Computed values

DFT-r2SCAN predicts that Ba2Ti4O9F2 in C2/m has an average Bader volume per Ba atom of 21.9 Å³, an average Bader volume per Ti atom of 7.0 Å³, an average Bader volume per O atom of 13.3 Å³ and an average Bader volume per F atom of 12.8 Å³. r2SCAN+rVV10 shifted to the HSE06 gap predicts that SnSr2SbAs in P21/m has a calculated absorption onset energy minus bandgap of 0.47 eV, a direct optical absorption onset E_onset at 10 μm⁻¹ of 2.01 eV, a coefficient of direct absorption for 589 nm light of 16 per μm and an ideal solar conversion efficiency of a 0.5 micron thick PV cell without phonon-assisted absorption of 15.9 %. DFT-r2SCAN gives WNb5C3N3 in P3m1 a density ρ of 9.343 g/cm^3, a ⟨dNN⟩ of 2.193 Å, a unit cell dimension a of 3.001 Å, a c of 16.55 Å and an average distance from the W site to its 6 nearest neighbors of 2.174 Å. r2SCAN+rVV10 predicts that C22H24CoN4O8 in P-1 has a depth of the opposite-spin VBM below the overall VBM of 0.47 eV and a fully spin-polarised energy range at the bottom of the conduction band of 0.78 eV. HSE06 with spin–orbit coupling predicts that p-type carriers in SnZrO4 in Cmmm has a Seebeck coefficient (1e+18 cm⁻³ doping, 300 K) of 563 μV/K, a Seebeck coefficient (1e+19 cm⁻³ doping, 300 K) of 366 μV/K, a Seebeck coefficient (1e+20 cm⁻³ doping, 300 K) of 179 μV/K and a Seebeck coefficient (1e+21 cm⁻³ doping, 300 K) of 53 μV/K. SevenNet-0 (machine-learned potential) gives the (0 1 0) facet of InSeO3F in P21/m (10.2-Å-thick slab) an E_surf of 0.23 J/m^2. r2SCAN+U gives NbV2O7 in Pa-3 an E_form of -2.56 eV per atom. HSE06 with spin–orbit coupling predicts that wurtzite cadmium oxide has a S_undoped(600 K) with DOS scattering of -904 μV/K and a S_undoped(900 K) with DOS scattering of -591 μV/K.